DFT results

| Formula | Symmetry | System | Functional | Remark | Result |
|---|---|---|---|---|---|
| NiK2F6 | P-3m1 | - | r²SCAN | - | density 3.28 g/cm³; energy above competing phases -72 meV/atom; cohesive energy 3.76 eV/atom |
| Li5SbS4 | Immm | - | r²SCAN | - | volume 19 Å³ per atom |
| CaC2-III | - | - | r²SCAN | - | electron Frohlich coupling 1.98; electron polaron binding 102 meV; electron polaron mass 0.79 m_e; hole Frohlich coupling 5.02; hole polaron binding 273 meV; mean longitudinal polar phonon 50 meV |
| GdCBr | C2/m | - | r²SCAN+rVV10 | - | exfoliation energy 14.3 meV/Å²; exfoliation energy 32 meV/atom; layer states at Fermi level 0.29 per eV per atom; layer band overlap 0.38 eV; layer work function 4.63 eV |
| Cr2MnSe3S | Cm | at 300 K | r²SCAN | - | frequency below which heat is carried in 100 nm grains (50%) 75 cm-1; frequency below which heat is carried in 100 nm grains (90%) 143 cm-1 |
| amorphous Si0.67La0.33O1.835 | - | - | r²SCAN+rVV10 | a learned potential made the glass | harmonic heat capacity (500 K) 0.618 J/(g K); harmonic heat capacity (600 K) 0.651 J/(g K) |
| U2LaRb3Se6 | C2/m | - | r²SCAN+rVV10 | - | hole mass (along b) 2.0 m_e; hole mass (along a) 2.0 m_e; hole mass (normal to the ab plane) 47 m_e |
| VMgI4 | R-3m | +1.2% uniaxial strain along [11-20] | r²SCAN+D3(BJ) | without LO-TO splitting | highest zone-center phonon frequency 281 cm⁻¹ |